Task: estimate the r²SCAN+rVV10 result for orthorhombic CsS(011) grown on tetragonal Zr3GeO8(101).
Answer: W_sep 1.11 J/m2, shortest film–substrate distance 2.71 Å and dipole potential step across the interface -1.92 eV

Task: estimate the r²SCAN+rVV10 result for C2/c Ba2ZnO3(010) on Pbcn Rh2S3(100).
Answer: W_sep 0.83 J/m2, shortest film–substrate distance 2.24 Å and dipole potential step across the interface -2.78 eV

Task: estimate the r²SCAN+rVV10 result for hexagonal Mg(0001) grown on tetragonal Hf3Ge(110).
Answer: W_sep 2.35 J/m2, shortest film–substrate distance 2.95 Å and work function of Mg minus that of Hf3Ge -0.10 eV

Task: estimate the r²SCAN+rVV10 result for orthorhombic Nb2C(100) grown on orthorhombic ScAlN2(100) [wurtzite (11-20)] (remark: this method failed a lab check: work of separation).
Answer: W_sep 2.58 J/m2

Task: estimate the r²SCAN+rVV10 result for tetragonal HgCdTe2(100) [zincblende (110)] grown on tetragonal InGaAs2(112) [zincblende (110)].
Answer: W_sep 0.490 J/m2, shortest film–substrate distance 2.51 Å and dipole potential step across the interface 0.104 eV

Task: estimate the r²SCAN+rVV10 result for hexagonal NiAs(10-10) grown on fcc Cu(111), lattice match 4.
Answer: W_sep 2.04 J/m2, shortest film–substrate distance 2.26 Å and work function of NiAs minus that of Cu 0.00418 eV

Q: What does r²SCAN+rVV10 give for Fd-3m Ge(100) on Pm-3m SrTiO3(100)?
A: The W_sep is 1.40 J/m2, the shortest film–substrate distance is 1.97 Å and the dipole potential step across the interface is 3.38 eV.

Q: What does r²SCAN+rVV10 give for cubic CaS(100) grown on hexagonal CdS(10-10)?
A: The W_sep is 0.532 J/m2, the shortest film–substrate distance is 2.67 Å and the dipole potential step across the interface is -1.67 eV.

Q: What does r²SCAN+rVV10 give for C49 ZrSi2(021) grown on rhombohedral ZnPtF6(12-32), lattice match 2 (remark: this method failed a lab check: work of separation)?
A: The W_sep is 3.33 J/m2.

Task: estimate the r²SCAN+rVV10 result for cubic YSe(100) grown on bcc W(110), lattice match 3.
Answer: W_sep 2.15 J/m2, shortest film–substrate distance 2.69 Å and work function of YSe minus that of W -2.36 eV

Q: What does r²SCAN+rVV10 give for Pm-3m LaB6(111) on P63/mmc MgMoN2(0001) (remark: this method failed a lab check: work of separation)?
A: The W_sep is 1.51 J/m2.

Q: What does r²SCAN+rVV10 give for Fm-3m KBr(100) on P4/nmm ThOTe(001)?
A: The W_sep is 0.188 J/m2, the shortest film–substrate distance is 3.70 Å and the dipole potential step across the interface is -0.224 eV.